Computed values

With PBEsol with the coupling to phonons, we obtain for ScHf2N3 in P-3m1 an electronic specific heat coefficient γ of 5.39 mJ/(mol K²).